{"compound": "MgCoSn", "space_group": "P4/nmm", "method": "r²SCAN", "Weiss constant θ [K]": -295}
{"compound": "CoBr2·4H2O", "space_group": "P21/c", "method": "r2SCAN+U+rVV10", "Weiss constant θ [K]": -2.5}
{"compound": "YCrIrO6", "space_group": "P-31c", "method": "r²SCAN", "Weiss constant θ [K]": -779}
{"compound": "Eu3Cu2Zn2P4", "space_group": "P-3m1", "method": "r2SCAN+U", "Weiss constant θ [K]": 40}
{"compound": "Na3MnRh3S8", "space_group": "R-3m", "method": "r²SCAN", "Weiss constant θ [K]": -73}
{"compound": "Cs2MnSiSe4", "space_group": "Fddd", "method": "r2SCAN+rVV10", "Weiss constant θ [K]": -46}
{"compound": "Ag3FeV2O8", "space_group": "C2/c", "method": "r2SCAN+U", "Weiss constant θ [K]": -17}
{"compound": "Eu3Pd2", "space_group": "R-3", "method": "r2SCAN+U", "Weiss constant θ [K]": 115}
{"compound": "V3CoRh2", "space_group": "Cmmm", "method": "r²SCAN", "Weiss constant θ [K]": -120}
{"compound": "K2CuPt2O6", "space_group": "C2/m", "method": "r2SCAN+U", "Weiss constant θ [K]": -0.84}
{"compound": "Y2Ru2Zn", "space_group": "Immm", "method": "r²SCAN", "Weiss constant θ [K]": 80}
{"compound": "BaRu2Xe5F22", "space_group": "Fmmm", "method": "r²SCAN", "Weiss constant θ [K]": -0.62}